Calculated properties

NaSeSnSr (F-43m, no. 216)
functional: r2SCAN
volume of the unit cell (Z = 16): 2017 Å³